DFT results

Compound & Space group & Theory & Result \\
\hline
K$_3$CdCr$_2$Cl$_9$ & P$\bar{3}$m1 & HSE06 & magnitude of the largest Cr magnetic moment within atomic spheres 3.49 μ_B \\
Cs$_2$LaNp$_3$O$_{12}$ & R$\bar{3}$m & HSE06 & magnitude of the largest Np magnetic moment within atomic spheres 0.92 μ_B \\
Y$_2$CoF$_8$ & C2/m & HSE06 & magnitude of the largest Co magnetic moment within atomic spheres 2.61 μ_B \\
elpasolite Cs$_2$KCrF$_6$ & - & HSE06 & magnitude of the largest Cr magnetic moment within atomic spheres 2.44 μ_B \\
CoNb$_2$O$_6$ & P4$_2$/mnm & HSE06 & magnitude of the largest Co magnetic moment within atomic spheres 2.63 μ_B \\
Na4PdIn3O8 & C2/m & HSE06 & magnitude of the largest Pd magnetic moment within atomic spheres 0.56 μ_B; magnitude of the largest O magnetic moment within atomic spheres 0.15 μ_B \\
Ag$_2$CoF$_4$ & Pbca & HSE06 & magnitude of the largest Co magnetic moment within atomic spheres 2.64 μ_B \\
FeTiF$_6$ & C2 & HSE06 & magnitude of the largest Fe magnetic moment within atomic spheres 3.50 μ_B \\
Cs$_2$MnGeBr$_6$ & Fm$\bar{3}$m & HSE06 & magnitude of the largest Mn magnetic moment within atomic spheres 4.52 μ_B \\
ZnMnF$_6$ & P$\bar{3}$1c & HSE06 & magnitude of the largest Mn magnetic moment within atomic spheres 2.54 μ_B \\
La4CuMn3O12 & P-1 & HSE06 & magnitude of the largest Mn magnetic moment within atomic spheres 3.42 μ_B; magnitude of the largest Cu magnetic moment within atomic spheres 0.76 μ_B \\
RbNa(O$_2$)$_2$ & P$\bar{1}$ & HSE06 & magnitude of the largest O magnetic moment within atomic spheres 0.32 μ_B \\